{"formula": "Fe3Se2S4", "sg": "No. 14", "xc": "r2SCAN meta-GGA", "magnetic moment per atom [μ_B/atom]": 0.00}